Calculated properties

Formula; Method; Result
cubic ScS(100)/cubic MgSe(100); r2SCAN+rVV10; "shortest distance across 2.85 Å; interface dipole -0.210 eV"
cubic LaPt2(110)/pyrochlore-type La2Zr2O7(110); r2SCAN+rVV10; "shortest distance across 2.32 Å; interface dipole 1.18 eV"
P6/mmm YbSi2(10-11) on F-43m AlAs(110); r2SCAN+rVV10; "shortest distance across 2.58 Å; interface dipole -0.79 eV"
cubic ZrB12(100)/tetragonal SnO(001); r2SCAN+rVV10; "shortest distance across 2.41 Å; interface dipole 1.01 eV"
cubic Cu3VS4(100)/rhombohedral RbLaO2(10-14); r2SCAN+rVV10; shortest distance across 1.82 Å
face-centered cubic Au(111)/rhombohedral B(10-11); r2SCAN+rVV10; "shortest distance across 2.12 Å; interface dipole 0.36 eV"
TaN(11-20) (P-62m)/hexagonal C(0001); r2SCAN+rVV10; shortest distance across 3.13 Å
Pnma NiGe(101) on P41212 TeO2(110); r2SCAN+rVV10; "shortest distance across 1.83 Å; interface dipole 0.22 eV"